At the r2SCAN+U level, NiMg2O4 (Imma, no. 74) (evaluated at temperature T = 600 K) shows a grain-interior phonon thermal conductivity parallel to a at 100 nm grain size of 12 W/(m K), a lattice thermal conductivity κL of an individual 100 nm crystallite along the b axis of 8.5 W/(m K) and a c-axis lattice thermal conductivity of a single 100 nm grain of 8.0 W/(m K). At the r2SCAN meta-GGA level, Cu3LaSi2 (C2/m, no. 12) shows a reflectivity (450 nm) of 50 %, a reflectivity (550 nm) of 49 %, a reflectivity (633 nm) of 50 % and a reflectivity (650 nm) of 50 %. According to r2SCAN meta-GGA, KNaRe2O8 (C2/m) has an enthalpy of formation of -2.0 eV per atom. According to r2SCAN + spin-orbit coupling, Fe7Ge4 (P-6m2) has a spin magnetization of 1.32 T. At the r2SCAN+D4 level, the HBr(121) surface (Pnma, no. 62) shows a surface energy σ of 0.1 J/m^2. At the r2SCAN with HSE06 band edges level, Si vacancy in RuSi4P4 (P1) (site 1a at 0.84 0.97 0.69) (remark: further charges may be stable) shows an E(-1/0) - E_VBM of 1.16 eV, an E_CBM - E(-1/0) of 1.08 eV, an E(-2/-1) - E_VBM of 1.66 eV, an E_CBM - E(-2/-1) of 0.58 eV, an E(-3/-2) - E_VBM of 2.06 eV and an E_CBM - E(-3/-2) of 0.18 eV. According to r2SCAN+rVV10, amorphous Sn75W15In10 oxide (remark: a learned potential made the glass) has a harmonic cV at 500 K of 0.424 J/(g K) and a harmonic cV at 600 K of 0.439 J/(g K). At the r2SCAN meta-GGA level, Pt2CuAu (R-3m) shows a Pt 5d contribution to N(EF) in states per eV per Pt atom of 0.58, a Cu 3d contribution to N(EF) in states per eV per Cu atom of 0.17 and an Au 5d contribution to N(EF) in states per eV per Au atom of 0.073. At the r2SCAN meta-GGA level, CuMg3Y3Ge2 (P-62m, no. 189) shows an electron occupation of the 4p subshell per germanium atom of 3.6 and a mean energy of the filled germanium 4p states measured from the Fermi level of -2.50 eV. According to r2SCAN+rVV10, La5Sb2Te2 (Cmce, no. 64) has a principal EFG component Vzz at the Sb site of -5.34 ×10²¹ V/m², an asymmetry parameter of the electric field gradient at Sb of 0.15, an unsigned quadrupole coupling constant (QCC) of Sb of 70.0 MHz, a frequency of the uppermost Sb NQR line of 20.9 MHz, a principal EFG component Vzz at the Te site of -4.34 ×10²¹ V/m² and an asymmetry parameter of the electric field gradient at Te of 0.27. At the DFT (PBEsol) level, Ga5As4Sb (I-4m2, no. 119) shows a lowest optical phonon frequency at Γ (imaginary shown as negative) of 48.43 1/cm. According to r2SCAN+rVV10, BiSe2 (C2/m) has a phonon free energy Fph(50 K) of 19 meV/atom, a phonon free energy Fph(100 K) of 12 meV/atom, a phonon free energy Fph(200 K) of -18 meV/atom, a phonon free energy Fph(298 K) of -59 meV/atom, a phonon free energy Fph(600 K) of -229 meV/atom and a phonon free energy Fph(1000 K) of -514 meV/atom. At the HSE06 hybrid DFT level, VCuLi2Se2S2 (Cmm2, no. 35) shows a calculated band gap of 2.0 eV. According to r2SCAN meta-GGA, the (111) surface of MgPd2Cu (Fm-3m) (ending in half a plane of Mg over Pd) has a mean of the two principal surface stresses (tension positive) of 1.6 N/m. At the r2SCAN meta-GGA level, LaSr2SbO6 (P21/c, no. 14) shows a K/μ of 2.22, a longitudinal speed of sound of 5.96 km/s, a transverse wave speed cT of 3.16 km/s, an average sound velocity of 3.53 km/s, a Debye characteristic temperature of 426 K and a minimum phonon thermal conductivity of 1.1 W/(m K). According to r2SCAN+rVV10, CaBi2F12 (P-1) has a calculated lowest direct bandgap including spin-orbit interaction of 3.56 eV. According to optB86b-vdW, a sodium substitutional on titanium in AlTi2N (P63/mmc, no. 194) (substituted fraction x = 1/16) has a D(E) averaged from about 0.4 eV below to about 0.4 eV above EF of 0.447 states/eV per atom. At the r2SCAN meta-GGA level, MgZrNiCu (F-43m) shows a real part of the dielectric function at 633 nm of 2.4 and an imaginary relative permittivity (2nk) at 633 nm of 16. According to r2SCAN meta-GGA, La2Ir4AsP3 (P-4m2) has a real part of the dielectric function at 633 nm of 7.1 and an imaginary relative permittivity (2nk) at 633 nm of 16. According to r2SCAN meta-GGA, Al4Au6La (P-6m2, no. 187) has a La 5d contribution to N(EF) in states per eV per La atom of 0.88, a La 4f contribution to N(EF) in states per eV per La atom of 0.075, an Au 5d contribution to N(EF) in states per eV per Au atom of 0.10 and an Al 3p contribution to N(EF) in states per eV per Al atom of 0.35. At the r2SCAN meta-GGA level, Y2SbO2 (I4/mmm, no. 139) shows an unscreened plasma frequency of 4.77 eV, a square root of the mean-square Fermi velocity of 11.6 ×10⁵ m/s, a ρλ of 25.0 ×10⁻¹⁶ Ω m², a smallest intraband plasma frequency of 0.32 eV, a Drude plasma energy (maximum over directions) of 5.84 eV and a ρλ product along the best axis of 16.7 ×10⁻¹⁶ Ω m². At the r2SCAN meta-GGA level, Pa3NpN7 (Cmcm) shows an E_hull of 6 meV/atom, an E_coh of 7.01 eV per atom, a D_calc of 11.04 g/cm³ and a formation energy per atom including spin-orbit coupling of -1.869 eV per atom. At the r2SCAN+U+rVV10 level, NH4Fe(HCO2)Cl2 (C2/c, no. 15) shows an E_hull of 47 meV/atom and a D_calc of 2.22 g/cm³. At the r2SCAN meta-GGA level, In2Au7AgSb2 (C2/m, no. 12) shows a volume of 22 Å³ per atom. According to HSE06 + spin-orbit coupling, electron carriers in La4N2S3 (Pnnm, no. 58) has a max. power factor/τ (T = 300 K) of 5.0 ×10¹⁰ W/(m K² s), a max. power factor/τ (T = 600 K) of 15 ×10¹⁰ W/(m K² s) and a max. power factor/τ (T = 900 K) of 23 ×10¹⁰ W/(m K² s). At the r2SCAN + spin-orbit coupling level, p-type transport in Ga2Se3 (I41md, no. 109) shows a thermoelectric power at 300 K and a carrier density of 1e+18 cm⁻³ of 456 μV/K, a thermoelectric power at 300 K and a carrier density of 1e+19 cm⁻³ of 267 μV/K, a thermoelectric power at 300 K and a carrier density of 1e+20 cm⁻³ of 130 μV/K and a thermoelectric power at 300 K and a carrier density of 1e+21 cm⁻³ of 56 μV/K. At the r2SCAN meta-GGA level, BaVMnP2 (I-4m2) shows a calculated band gap of 0.0 eV. According to r2SCAN + spin-orbit coupling, electron carriers in KGeON (Pca21, no. 29) has a thermoelectric power at 300 K and a carrier density of 1e+18 cm⁻³ of -366 μV/K, a thermoelectric power at 300 K and a carrier density of 1e+19 cm⁻³ of -179 μV/K and a thermoelectric power at 300 K and a carrier density of 1e+20 cm⁻³ of -53 μV/K. At the HSE06 hybrid DFT level, A-site-ordered perovskite Ru4Cu3NdO12 (remark: 4f levels left out) shows a calculated band gap of 0.0 eV. At the r2SCAN meta-GGA level, a neutral vacant rubidium site in vacancy-ordered double perovskite TiRb2Br6 (supercell of 36 atoms) shows a mean radial displacement of the defect's first coordination shell (positive outward) of 0.021 Å and a maximum atomic displacement in the host lattice of 0.052 Å. At the r2SCAN meta-GGA level, NaZnSiO4H (P212121, no. 19) shows a static dielectric constant ε0 of 7. At the r2SCAN+rVV10 shifted to the HSE06 gap level, Sn5O6 (P21/c, no. 14) shows a calculated excess of the optical onset over the energy gap of 0.25 eV, a photon energy hν at the 10 per micron onset of direct absorption of 3.07 eV, an α_direct at λ = 589 nm of 0.00 per μm and a limiting efficiency of a 0.5-micrometre-thick solar cell based on the direct absorption spectrum of 13.0 %.